Compound & Symmetry & Case & Theory & Remark & Formation enthalpy [eV per atom] \\
\hline
IrFeKP$_2$ & #119 & - & r²SCAN & - & -0.62 \\
CuGdO$_2$ & #194 & - & MACE-MPA-0 (machine-learned potential) & - & -2.46 \\
Zr2Ta2O9 & Cmmm & - & HSE & - & -3.23 \\
Al$_{12}$Ru$_3$Fe & #38 & - & DFT-LDA & doubtful: it includes the strain energy of another functional's geometry & -0.44 \\
Ga2SnTe4 & Cccm & - & r2SCAN+rVV10 & - & -0.32 \\
RhRu$_2$ & #187 & - & RPA@PBEsol & doubtful: it includes the strain energy of another functional's geometry & 0.00 \\
Ac$_2$O$_6$S & #15 & - & r²SCAN & - & -2.95 \\
Gd$_2$Ba$_3$P$_4$S$_{16}$ & #60 & - & HSE & - & -1.32 \\
ZrDySb & #139 & - & r2SCAN+rVV10 & - & -0.96 \\
Ga$_4$PtPdY$_2$ & #38 & - & r²SCAN & - & -0.93 \\
ZnCd$_2$BeS$_4$ & #160 & - & LAK & doubtful: it includes the strain energy of another functional's geometry & -0.93 \\
Rb2AcNpSe4 & P2/m & - & r2SCAN+rVV10 & - & -1.93 \\
Sc$_2$Bi$_2$BaO$_7$ & #155 & - & r²SCAN & - & -2.53 \\
SnAuAg & #166 & - & r2SCAN-L & - & 0.00 \\
In$_7$Bi$_3$TlSbS$_{18}$ & #6 & - & HSE06+D3 & - & -0.57 \\
Au$_2$Ca$_2$Sr & #36 & - & r²SCAN & - & -0.68 \\
PtSr$_3$BO$_2$N & #129 & - & r2SCAN+rVV10 & - & -2.05 \\
Li2CrO4·2H2O & P212121 & - & r²SCAN & - & -1.63 \\
Pd4Cu5 & P-3m1 & no spin & r²SCAN & - & -0.10 \\
TiNb2 & P21/m & - & r2SCAN+rVV10 & - & 0.01 \\
RuFeSi$_2$ & #123 & - & r²SCAN & - & -0.42 \\
InPd$_8$Sb$_2$ & #8 & - & r²SCAN & - & -0.43 \\
Au3Sn & Fm-3m & - & PET-MAD-S 1.6 (machine-learned potential) & - & 0.07 \\
Al$_2$HgO$_4$ & #227 & - & r2SCAN+rVV10 & - & -2.43 \\
cristobalite-type BPO$_4$ & #82 & - & GGA-PBEsol & - & -2.39 \\
WNbS$_4$ & #160 & - & HSE06+D3(BJ) & doubtful: it includes the strain energy of another functional's geometry & -1.09 \\
MnSb$_2$O$_6$ & #12 & - & r2SCAN+U & - & -1.73 \\
L21 AlRu$_2$Ti & - & - & mBEEF & - & -0.90 \\
Al$_{13}$Ru$_4$ & #12 & - & r²SCAN & - & -0.57 \\
Al$_5$CuPtAg & #99 & - & SCAN & doubtful: it includes the strain energy of another functional's geometry & -0.38 \\
Pd3InSn2 & P-6m2 & - & SOGGA11 & - & -0.53 \\
Al$_2$RhY$_6$ & #189 & - & r²SCAN & - & -0.42 \\